DFT results

* hexagonal YIr₃Cu₂ (P6/mmm): r2SCAN meta-GGA density of states at the Fermi level 0.60 per eV per atom
* Tl3BSe3 (P21/m), Se vacancy, site 4f at 0.25 0.58 0.17, in the growth that favours it most: r²SCAN+rVV10 with HSE06 band edges (remark: further charges may be stable) formation energy E_f of the defect with charge +2 for a Fermi level at the top of the valence band 0.84 eV, formation energy E_f of the defect with charge +1 for a Fermi level at the top of the valence band 1.84 eV, formation energy E_f of the defect with charge 0 for a Fermi level at the top of the valence band 2.80 eV
* NbCoGa (P63/mmc): r2SCAN meta-GGA interband part of Im ε(ω) at a photon energy of 3 eV 15, interband part of Im ε(ω) at a photon energy of 5 eV 9.9
* tetragonal Ca₂Sc₂Sb₂P (I4/mmm): r²SCAN+rVV10 per-atom electron population of the occupied P(3p) states 4.2, centroid of the occupied P 3p PDOS (EF = 0) -3.96 eV
* PtTi2S3Se3 (P3m1): r2SCAN meta-GGA (remark: doubtful: it includes the strain energy of another functional's geometry) E_form -1.08 eV per atom
* hexagonal Y₃CuGeSe₇ (P6₃): HSE06 with spin–orbit coupling intrinsic conductivity normalised by the relaxation time τ at 900 K 3e-05 ×10¹⁸ per Ω m s
* monoclinic Hf₂CuGe₂(001) surface (C2/m), 8.6 Å film: DFT-LDA workfunction 4.14 eV
* Ti₂AlN MAX phase: r2SCAN meta-GGA E_form -1.29 eV per atom